Calculated properties

| Compound | Space group | Functional | Result |
|---|---|---|---|
| AlTlSe2 | No. 140 | PET-OMAD-S (machine-learned potential) | volume of the unit cell 404.8 Å³; number of formula units Z 4; volume per atom 25.30 Å³ |
| CdRbAs | No. 187 | HSEsol | volume of the unit cell 94.80 Å³; number of formula units Z 1 |